Simulation summary

r2SCAN meta-GGA gives Ni5Ca in P6/mmm, hexagonal a net moment per formula unit of 2.6 μB. r2SCAN meta-GGA gives GaCuMn in Imma, orthorhombic a magnetic moment of 0.00 μB per formula unit. r2SCAN meta-GGA gives GaCdPS in Pca21, orthorhombic a total spin moment of 0.00 μB/formula unit. r2SCAN meta-GGA gives Ni4Nb9Ge in I4/mcm, tetragonal a net magnetic moment of 0.00 μB per formula unit. DFT (PBE) predicts that YOS in I4/mmm, tetragonal has a total spin moment of 0.00 μB per formula unit. DFT (PBEsol) gives hexagonal MnLiBO3 a net magnetic moment of 0.00 μB/formula unit. r2SCAN+D4 predicts that SiPNH6 in P-1, triclinic has a net magnetisation per formula unit of 0.00 Bohr magnetons. r2SCAN+rVV10 predicts that CuCo7 in Fm-3m, cubic (remark: another spin order may be lower) has a magnetic moment of 12.92 μB/formula unit. vdW-DF-C09 predicts that GaAlFe2La4C2 in I4/mmm, tetragonal (remark: another spin order may be lower) has a net magnetic moment of 1.28 μB/formula unit. DFT (PBEsol) predicts that AlGaCa in P-6m2, hexagonal has a magnetic moment of 0.00 μB/formula unit. r2SCAN meta-GGA predicts that CsCl-type AgLa in Pm-3m, cubic has a net moment per formula unit of 0.00 μB. DFT (PBE) gives InMo4Se8 in F-43m, cubic a net magnetic moment of 0.01 μB per formula unit. r2SCAN meta-GGA predicts that LiCuVO4 in Imma has a total magnetic moment of 0.00 μB/formula unit. r2SCAN meta-GGA predicts that InRbTe in Pnma, orthorhombic has a magnetic moment of 0.00 μB/formula unit. r2SCAN+rVV10 predicts that NiTa2Te5 in Cmcm, orthorhombic has a total magnetic moment per formula unit of 0.00 μB. r2SCAN meta-GGA gives Co23Rh24AgAs24 in Pm (remark: the magnetic order is undecided) a net magnetic moment of 18.16 μB per formula unit. r2SCAN+rVV10 predicts that λ-NdBO3 (remark: 4f moments left out) has a total magnetic moment of 0.00 μB/formula unit. r2SCAN meta-GGA predicts that Y4MgNi2Bi in I4/mcm has a magnetic moment of 1.10 μB per formula unit. r2SCAN meta-GGA predicts that HgSiN2 in Pna21, orthorhombic has a net moment of 0.00 μB/formula unit. DFT (PBEsol) gives Be2Co2Si in I4/mmm, tetragonal (remark: the magnetic order is undecided) a total magnetic moment of 0.33 μB/formula unit. DFT (PBEsol) predicts that ReLi2Cl6 in R-3, rhombohedral (remark: other calculations of this phase find no net moment) has a net magnetic moment of 3.00 μB per formula unit. vdW-DF3-opt2 predicts that Si31P2Se32S31 in P1, triclinic has a total spin moment of 0.00 μB per formula unit. r2SCAN meta-GGA predicts that Ir8MgBa7F48 in P1, triclinic (remark: the magnetic order is undecided) has a magnetic moment per formula unit of 8.00 μB. DFT (PBEsol) predicts that Fe3Na8S8 in C2, monoclinic (remark: the magnetic order is undecided) has a net magnetic moment of 0.00 μB/formula unit.